{"compound": "La3Ir2Cu", "space_group": "Pnma, No. 62", "method": "r²SCAN", "shear elastic modulus [GPa]": 19, "Young's modulus [GPa]": 52}
{"compound": "LiNbO3-type LiTaO3", "lab value": "shear modulus = 92.02 GPa (trigonal, 298 K, Hill average of measured adiabatic single-crystal elastic constants), Young's modulus = 200 GPa (approximate value)", "method": "r²SCAN", "shear elastic modulus [GPa]": 93, "Young's modulus [GPa]": 226}
{"compound": "Tl2Co(H2P2O7)2·2H2O", "space_group": "P-1", "method": "r2SCAN+U shifted to the HSE06 gap", "direct optical absorption onset E_onset at 1 μm⁻¹ [eV]": 6.02, "calculated energy difference ΔE (absorption onset minus band gap) [eV]": 0.96, "direct optical absorption onset E_onset at 10 μm⁻¹ [eV]": 6.74, "α_direct at λ = 589 nm [per μm]": 0.00, "ideal solar conversion efficiency of a 0.5 micron thick PV cell without phonon-assisted absorption [%]": 0.0}
{"compound": "WInOBr4", "space_group": "C2/m, No. 12", "system": "-4.5% biaxial strain in the (100) plane, other dimensions held", "method": "optB88-vdW", "near-Fermi-level density of states (DOS, window half-width ≈ 0.2 eV) [states/eV per atom]": 0.750}
{"compound": "ordered Ga0.875Al0.125P", "space_group": "F-43m, No. 216", "system": "Al vacancy defect, in the growth that favours it most", "method": "r2SCAN with HSE06 band edges", "remark": "further charges may be stable", "formation energy for EF in the middle of the band gap [eV]": 3.00}
{"compound": "Tl2Nb6VCl18", "space_group": "R-3, No. 148", "method": "r2SCAN+U", "depth of the other spin channel's band edge below the valence band maximum [eV]": 0.00, "opposite-spin conduction band edge above the CBM [eV]": 0.00}
{"compound": "Tm6Mn23", "space_group": "Fm-3m, No. 225", "method": "r²SCAN", "electron occupation of the 5d subshell per thulium atom": 2.3, "EF-referenced center of mass of the occupied Tm 5d partial DOS [eV]": -2.05, "electron occupation of the 3d subshell per manganese atom": 5.6, "EF-referenced center of mass of the occupied Mn 3d partial DOS [eV]": -3.05}
{"compound": "Na3La2(BO3)3", "space_group": "Amm2, No. 38", "method": "r²SCAN", "refractive index for light polarized along the a axis": 1.752, "refractive index for polarisation parallel to the b-axis": 1.726, "index of refraction for c-polarized light": 1.729}